{"compound": "EuGe2", "space_group": "#65", "system": "(110) slab, terminated by Ge over Eu", "method": "DFT (r2SCAN)", "E_surf [J/m²]": 0.76}
{"compound": "AuCrTe4", "space_group": "P2/m", "system": "(10-1) surface, ending in half a plane of Cr over Te", "method": "r2SCAN+rVV10", "E_surf [J/m²]": 0.55}
{"compound": "Th3TlC", "space_group": "Pm-3m", "system": "(111) surface", "method": "r2SCAN+rVV10", "E_surf [J/m²]": 1.46}
{"compound": "Be2ZnSe3", "space_group": "#9", "system": "(010) slab, terminated by ZnBeSe over Se", "method": "DFT (r2SCAN)", "E_surf [J/m²]": 0.50}
{"compound": "BiAgPd3", "space_group": "#11", "system": "(10-3) slab", "method": "DFT (PBEsol)", "E_surf [J/m²]": 1.08}
{"compound": "Nb2CuTe4", "space_group": "#6", "system": "(001) slab", "method": "r2SCAN+rVV10", "E_surf [J/m²]": 0.47}
{"compound": "BeLa2O4", "space_group": "#14", "system": "(001) slab", "method": "DFT (r2SCAN)", "E_surf [J/m²]": 1.02}
{"compound": "Hf5N4", "space_group": "#87", "system": "(100) slab, 14.2 Å thick", "method": "BLYP", "remark": "doubtful: it includes the strain energy of another functional's geometry", "E_surf [J/m²]": 1.76}
{"compound": "mariinskite (Cr2BeO4)", "system": "(100) slab", "method": "r2SCAN+U", "E_surf [J/m²]": 2.12}
{"compound": "Cs2S3", "space_group": "Cmc21", "system": "(111) surface", "method": "DFT (r2SCAN)", "E_surf [J/m²]": 0.17}
{"compound": "orthorhombic SnZnN2", "space_group": "#33", "system": "(210) slab", "method": "DFT (r2SCAN)", "remark": "may be polar", "E_surf [J/m²]": 1.69}
{"compound": "MgBa2O3", "space_group": "#70", "system": "(101) slab", "method": "DFT (r2SCAN)", "remark": "perhaps lowered by a distortion", "E_surf [J/m²]": 0.30}
{"compound": "Nb13Ge3", "space_group": "#202", "system": "(331) slab", "method": "DFT (r2SCAN)", "E_surf [J/m²]": 2.35}
{"compound": "Hg2Cd3S4Se", "space_group": "#119", "system": "(100) slab, 8.3 Å thick", "method": "hybrid DFT (HSE06)", "E_surf [J/m²]": 0.29}
{"compound": "BaNaAs", "space_group": "#189", "system": "(11-20) slab", "method": "DFT (r2SCAN)", "remark": "may be polar", "E_surf [J/m²]": 0.64}
{"compound": "Au3Mg2Sc", "space_group": "#164", "system": "(0001) slab", "method": "DFT (r2SCAN)", "E_surf [J/m²]": 1.04}
{"compound": "CsSCN", "space_group": "Pnma", "system": "(010) surface, ending in CsSCN over CsSCN", "method": "r2SCAN+rVV10", "E_surf [J/m²]": 0.20}
{"compound": "VOF", "space_group": "#92", "system": "(001) slab, 7.6 Å thick", "method": "MACE-MPA-0 (machine-learned potential)", "E_surf [J/m²]": 1.48}
{"compound": "In2HgTe2", "space_group": "#11", "system": "(013) slab", "method": "r2SCAN+rVV10", "remark": "perhaps lowered by a distortion", "E_surf [J/m²]": 0.36}
{"compound": "CoLaSi3", "space_group": "#107", "system": "(100) slab, 8.3 Å thick", "method": "DFT (LDA)", "remark": "doubtful: it includes the strain energy of another functional's geometry", "E_surf [J/m²]": 1.52}
{"compound": "NiIr2Si", "space_group": "#140", "system": "(101) slab, terminated by Ir over NiSi", "method": "DFT (r2SCAN)", "E_surf [J/m²]": 2.39}
{"compound": "AuCa4Sb2", "space_group": "#122", "system": "(100) slab", "method": "DFT (r2SCAN)", "E_surf [J/m²]": 0.58}
{"compound": "GaCo4Y", "space_group": "#65", "system": "(041) slab", "method": "DFT (r2SCAN)", "E_surf [J/m²]": 1.93}
{"compound": "GaIn2N3", "space_group": "#36", "system": "(010) slab", "method": "r2SCAN+rVV10", "E_surf [J/m²]": 1.75}
{"compound": "B10O9N4", "space_group": "#189", "system": "(0001) slab, a different cut", "method": "DFT (r2SCAN)", "E_surf [J/m²]": 0.05}
{"compound": "GaNi2Ti2", "space_group": "#127", "system": "(100) slab, 10.0 Å thick", "method": "SOGGA", "remark": "doubtful: it includes the strain energy of another functional's geometry", "E_surf [J/m²]": 2.53}
{"compound": "NaCuZrTe3", "space_group": "Pnma", "system": "(100) surface, 14.7 Å film", "method": "DFT (r2SCAN)", "E_surf [J/m²]": 0.19}
{"compound": "Ta6C3N", "space_group": "#146", "system": "(11-23) slab", "method": "DFT (r2SCAN)", "E_surf [J/m²]": 2.67}
{"compound": "Ti7AlLa4Ba4O21N3", "space_group": "#1", "system": "(102) slab", "method": "DFT (r2SCAN)", "remark": "may be polar", "E_surf [J/m²]": 1.20}
{"compound": "ordered ZnSe0.875S0.125", "space_group": "#216", "system": "(100) slab", "method": "DFT (r2SCAN)", "E_surf [J/m²]": 0.61}
{"compound": "Be3Mn3C", "space_group": "#227", "system": "(331) slab", "method": "DFT (r2SCAN)", "E_surf [J/m²]": 2.45}
{"compound": "MoCr2Mn2", "space_group": "I4/mmm", "system": "(107) surface", "method": "r2SCAN+rVV10", "E_surf [J/m²]": 2.56}